Computed values

SevenNet-l3i5 (machine-learned potential) gives Fe2RuZn3 (P4/mmm) (remark: doubtful: it relaxed to a cell whose proportions differ from the given one's by over 8%) a cell volume V of 79.49 Å³ and a number of atoms in the cell of 6.
SevenNet-l3i5 (machine-learned potential) predicts that Ga4AlAsP3Sb (Cm) has a cell volume V (20 atoms) of 458.5 Å³.
PET-OMat-S (machine-learned potential) gives Li4MnVP3O12 (P1) a cell volume of 487.9 Å³, a number of formula units Z of 2 and a volume per atom of 11.62 Å³.
B3LYP predicts that HoIr (Pm-3m) has a conventional cell volume (Z = 1) of 40.44 Å³.
SevenNet-0 (machine-learned potential) predicts that ScInO3 (R32) has a conventional cell volume (hexagonal axes) of 380.0 Å³ and a number of formula units Z of 6.
PBEsol+D3 predicts that Cd3Hg2S3Te2 (I-4m2) has a cell volume of 561.5 Å³ and a number of formula units Z of 2.
DFT (PBE) gives LiBaIr (P63/mmc) a unit-cell volume (6 atoms) of 142.8 Å³ and a volume per atom of 23.80 Å³.
DFT (PBE) predicts that In3GaO6 (R3) has a unit cell volume (hexagonal axes) of 372.3 Å³ and a number of formula units Z of 3.
DFT (r2SCAN) gives Sr3Mg2Cu4 (C2/m) a conventional cell volume of 446.0 Å³, a number of atoms in the cell of 18 and a volume per atom of 24.78 Å³.
DFT (r2SCAN) predicts that Y2SbS (Pnma) has a unit cell volume (Z = 4) of 420.3 Å³.
r2SCANh predicts that PdWO4 (Cmmm) has a cell volume V of 162.1 Å³, a number of formula units Z of 2 and a volume per atom of 13.51 Å³.
DFT (PBEsol) predicts that Mo2CoS4 (C2/m) has a unit-cell volume of 203.9 Å³ and a number of formula units Z of 2.